r²SCAN+rVV10 shifted to the HSE06 gap predicts that KNaPuBr6 (P-31c) has a computed absorption edge offset above E_g of 0.10 eV, an absorption threshold for vertical transitions at α = 10 μm⁻¹ of 3.06 eV, an absorption coefficient at 589 nm from direct transitions of 0.00 per μm and an ideal solar cell efficiency η (thickness L = 0.5 μm, direct absorption) of 13.3 %.
DFT-HSE06 predicts that Cu2ScTe3 (P2_1/m) has a computed electronic band gap E_g with SOC included of 0.00 eV.
DFT-r2SCAN gives Sc3NbN4 (P-3m1) a ΔE_f of -2.02 eV atom⁻¹.
r²SCAN + spin-orbit coupling predicts that Cs2Pd3Se4 (Fmmm) (remark: The undoped crystal's own electrons and holes change the coefficient by 10 μV/K or more up to 10¹⁸ per cm³ at 900 K, and the second set's often at heavier doping and lower temperature too. Those values hang on the gap, and on giving electrons and holes the same relaxation time. r2SCAN usually makes a gap too narrow. HSE06 gives these bands a gap of 1.80 eV) has an intrinsic thermopower at 600 K of -404 uV/K and an intrinsic thermopower at 900 K of -339 uV/K.
DFT-r2SCAN predicts that TaP (Cmcm) (+1% biaxial strain in the (001) plane) has a density of states N(E) averaged over approximately E_F ± 0.2 eV of 0.384 states/eV per atom, a ⟨v_F⟩ of 5.485 10⁵ m/s, a strain-induced change in total energy of 1.372 meV/atom and a mean biaxial stress (tension positive) of 1.454 GPa.
DFT-r2SCAN predicts that IrF4 (Fdd2) has an energy above the convex hull of 0.0 meV/atom, an E_coh of 3.71 eV atom⁻¹, a volumetric mass density of 6.96 g/cm3, a formation energy per atom including spin-orbit coupling of -1.618 eV atom⁻¹ and an E_coh (SOC) of 3.60 eV atom⁻¹.
DFT-r2SCAN predicts that BiB3O6 (Pca2_1) has a Fröhlich coupling constant α for electrons of 4.43, a conduction-band polaron binding energy of 279 meV, an electron polaron effective mass of 6.4 m_0 and an average LO phonon energy of 59 meV.
DFT-r2SCAN gives C14 Laves phase HoTc2 a maximum ρλ over the transport axes of 12.8 ×10⁻¹⁶ Ω m².